{"formula": "NiPtSi2", "sg": "#26", "xc": "PBE", "cell volume V [Å³]": 110.6, "number of atoms in the cell": 8}
{"formula": "CSi6Sn", "sg": "#8", "xc": "PET-OMat-S (machine-learned potential)", "cell volume V [Å³]": 300.3, "number of formula units Z": 2, "volume per atom [Å³]": 18.77}
{"formula": "Ag5Ti", "sg": "#123", "xc": "r²SCAN", "cell volume V (Z = 1) [Å³]": 102.9, "volume per atom [Å³]": 17.15}
{"formula": "chalcopyrite CuInTe2", "xc": "PET-MAD-S 1.6 (machine-learned potential)", "cell volume V (16 atoms) [Å³]": 484.4}